DFT results

| formula | space group | case | functional | remark | mean electron effective mass [m_e] |
|---|---|---|---|---|---|
| CsZnP | P-6m2 | - | LDA | doubtful | 0.34 |
| KBaGaF6 | P312 | - | r²SCAN | - | 0.56 |
| Cs2LiAmI6 | Fm-3m | - | r²SCAN+rVV10 | - | 2.50 |
| Ba2SiP4 | Pnma | - | r²SCAN+rVV10 | - | 1.10 |
| CaNb2O4 | Pbcm | - | r²SCAN | - | 1.20 |
| BiCd(BF4)F6 | P21/c | - | r²SCAN | - | 0.98 |
| KEu2Si4O10F | P21/c | - | r²SCAN | - | 0.73 |
| C6F4Br2 | P21/c | - | optB88-vdW | - | 0.67 |
| OsOF3 | P212121 | - | r²SCAN | - | 7.00 |
| In6P5As | Pmm2 | - | r²SCAN | - | 0.06 |
| Cs6H3Br2Cl | C2/m | - | r²SCAN+rVV10 | - | 0.55 |
| GaHfF5 | C2/c | - | r²SCAN | - | 2.80 |
| lutetium oxybromide | R-3m | - | r²SCAN+rVV10 | - | 1.30 |
| AgCuHgSiS4 | I-4 | - | r²SCAN | - | 0.17 |
| Al2PAs | Pmn21 | +2.4% [010] uniaxial strain | HSE06 | - | 0.31 |
| cerium oxyfluoride | P4/nmm | - | r²SCAN+U | - | 13.00 |
| Ge4Sn2STe5 | P3m1 | - | TASK | - | 0.12 |
| Tl2NpW3O12 | R-3m | - | r²SCAN | - | 1.10 |
| Mg4Ga2AsPN8 | Pm | - | r²SCAN+D4+SOC | - | 0.28 |
| GdOAt | P4/nmm | - | r²SCAN+rVV10 | - | 8.50 |
| Ac2MgRuO6 | Fm-3m | - | r²SCAN | - | 2.60 |
| SnGe4Se4Te | R3m | - | PBEsol | doubtful: the gap is so narrow that the bands may be inverted | 0.12 |
| Al2Se2Te | I41md | - | PBEsol | doubtful | 0.38 |
| LaGdO2Cl2 | P4mm | - | r²SCAN | - | 42.00 |